First-principles data

Task: estimate the r2SCAN result for Fe3Ni13 (Amm2).
Answer: ⟨V_Bader⟩(Fe) 10.3 Å3 and ⟨V_Bader⟩(Ni) 10.9 Å3

Q: What does HSE06 give for the (110) facet of MnFeO(BO3) (Pnma) (terminated by a half layer of O over B, from the bulk band edges)?
A: The surface electron affinity (EA) is 3.73 eV.

Q: What does r2SCAN give for Sc2Pd3Al (P-3m1)?
A: The C11 is 192 GPa, the C12 is 105 GPa, the C13 is 101 GPa, the C33 is 205 GPa, the C44 is 27.6 GPa and the C14 is 5.3 GPa.

Task: estimate the r2SCAN result for La3Al4Sn2 (P-62m).
Answer: La-5d N(EF) per eV per La atom 0.44, La-4f N(EF) per eV per La atom 0.048, Al-3p N(EF) per eV per Al atom 0.11, Sn-5s N(EF) per eV per Sn atom 0.009 and Sn-5p N(EF) per eV per Sn atom 0.062